Calculated properties

At the PBEsol level, a neutral Fe-on-Bi antisite (site 1 of 2) in LaBi2FeO6 (space group R3) (30-atom simulation cell) shows a net spin moment of the cell of 20 μB and a largest spin moment on one atom of 3.942 μB.
At the r2SCAN+D4 level, LiI3 (space group P-62m) shows a least plasma energy over polarisations of 0.14 eV, a plasmonic quality −ε1/ε2 at 633 nm of 9.68, a reflectance at 633 nm of 38 % and a share of sunlight that a flat surface absorbs of 62 %.
Measurements on FeVO3 (phase not stated) find a saturation moment per atom of 0.03 μB (4.2 K, at 11 kG, weak net moment, vibrating coil magnetometer). According to r²SCAN, FeVO3 (space group Pna21) has a largest atomic moment of 3.55 μB, a magnetisation of 0.00 T and a lead of parallel spins over the best other order of -145 meV per magnetic atom.
At the PBEsol level, HfPdSi (space group F-43m) shows a lattice constant a of 5.999 Å, a density of 9.631 g/cm³ and a mean distance to the nearest neighbour of 2.598 Å.
According to PBEsol, MgBeSi (space group P6_3/mmc) has a formation energy of 0.00 eV per atom.
At the AMSET without the carriers' screening of phonons (r2SCAN's bands fitted to HSE06's, with spin-orbit coupling) level, NaScTe2 (space group R-3m) (temperature: 600, bands: hse06, carriers: electrons, doping: 19) shows a mobility of electrons at 600 K by AMSET of 13 cm²/(V s), a mobility of electrons at 600 K by AMSET along the second-best axis of 15 cm²/(V s), a share of polar phonons in the pure crystal's scattering of electrons at 600 K of 98 %, a rate at which polar phonons scatter electrons in the pure crystal at 600 K of 222.8 per ps, a mobility with 10¹⁹ electrons per cm³ at 600 K by AMSET of 12 cm²/(V s) and a conductivity with 10¹⁹ electrons per cm³ at 600 K by AMSET of 19 S/cm.
According to r²SCAN, K2BeSnSb2 (space group R3m) has a volume of 32.1 Å³ per atom.
At the PBEsol level, TiAgAl2 (space group P-6m2) shows a density of states within about 0.2 eV of the Fermi level of 0.462 states/eV per atom, a mean Fermi velocity of 3.944 10⁵ m/s, a shear modulus (Hill average) of 64.62 GPa, a Young's modulus (Hill average) of 163.3 GPa, an elastic constant C11 of 186.6 GPa and an elastic constant C12 of 74.87 GPa.
At the PBEsol level, pyrite-type platinum dibismuthide shows a formation energy of -0.24 eV per atom.
At the r2SCAN+rVV10 level, RbNa2Bi (space group Pmmn) shows a formation energy of -0.49 eV per atom.
At the HSE06 level, BaPbO2 (space group C2/c) shows a theoretical least direct gap of 2.57 eV.
At the r²SCAN level, Li2LaSn (space group Fm-3m) shows a phonon-limited resistivity at 300 K along the best direction in r2SCAN of 31.63 μΩ cm, a ratio of the highest to the lowest resistivity by direction in r2SCAN of 1, a phonon-limited resistivity at 77 K by Ziman's formula in r2SCAN of 6.02 μΩ cm, a rise of the phonon-limited resistivity with temperature at 300 K in r2SCAN of 0.36 % per K, a Drude lifetime of the electrons at 300 K in r2SCAN of 9.3 fs and a plasma energy in r2SCAN of 4.08 eV.
At the r2SCAN, quasi-harmonic to first order level, CaCu2S2 (space group P-3m1) shows a mean linear thermal expansion at 300 K by r2SCAN of 20.6 10⁻⁶/K, a mean Grüneisen parameter at 300 K by r2SCAN of 2.23 and a thermal pressure coefficient at 300 K by r2SCAN of 5.01 MPa/K.
At the r²SCAN level, Cs2Pa(O2)F5 (space group P1) shows a density of 5.37 g/cm³, an energy above competing phases of 74 meV/atom and a cohesive energy of 4.99 eV/atom.
Experimentally, Na3Sb (hexagonal, Na3As type, P63/mmc) has a band gap of 1.1 eV (n-type). At the PBE+D3(BJ) level, Na3As-type sodium antimonide (+2% biaxial (0001) strain at constant perpendicular cell length) shows a theoretical band gap of 0.41 eV.
At the PBE level, In2GaP3 (space group I-4m2) shows a theoretical band gap of 0.86 eV.
At the PBE+D3(BJ) level, a sheet of ZrSnSe4 (space group P2/m) (2 layers) shows a cleavage energy of 0.42 J/m².
At the PBE level, TiTa2V6 (space group P-3m1) shows a formation energy of -0.04 eV per atom.
According to isotropic Eliashberg theory in PBEsol, Sc2Tl2C (space group P-3m1) has a superconducting temperature by isotropic Eliashberg theory of 0.0 K.
According to PBE, CsTlI4 (space group I-4) has a net magnetic moment of 0.00 μB per atom.
At the r²SCAN level, PdPt2B2 (space group P63/mmc) shows a shear modulus of 47 GPa and a Young's modulus of 132 GPa.
At the PBE level, ZrTa3Nb2N3 (space group Cm) shows a net magnetic moment of 0.00 μB per atom.
At the r²SCAN level, Rb2KWO3F3 (space group Fmm2) shows a formation energy of -2.67 eV per atom.
At the PBEsol level, TaTiCo6 (space group P-6m2) shows a volume of 11.3 Å³ per atom.
According to rev-vdW-DF2, antimony(III) fluoride (space group Ama2) has a net magnetic moment of 0.00 μB per atom.
According to a learned potential, at 300 K with vibrations, on a structure that the potential relaxed and DFT didn't, Mo2GaB2 (space group Cmmm) has a volume at 300 K with vibrations by a learned potential of 11.14 Å³ per atom.
According to r2SCAN+U, LiPdCrF6 (space group P-31c) has a theoretical least direct gap of 2.05 eV.
At the r2SCAN+U level, Ac2CoGaO6 (space group Fm-3m) shows a net magnetic moment of 0.00 μB per atom.
At the MACE-MPA-0 (machine-learned potential) level, the (11-20) surface plane of PdAg3 (space group P-6m2) (5.6 Å thick film) shows a surface energy of 0.99 J/m².
At the an optimally tuned hybrid with spin-orbit coupling level, CsNa2BP2 (space group I4/mmm) shows a theoretical band gap of 3.31 eV.
At the r2SCAN with the coupling to phonons level, Ti4GaAlN2 (space group P-6m2) shows a Sommerfeld coefficient γ in r2SCAN of 11.08 mJ/(mol K²).
According to r²SCAN, LuYS3 (space group Imm2) has an electronic permittivity by r2SCAN of 5.66.